Calculated properties

crystal; space group; method; conventional cell volume (hexagonal axes, 12 atoms) [Å³]; volume per atom [Å³]
C2NbSc; R-3m; GGA-PBE; 141.4; 11.78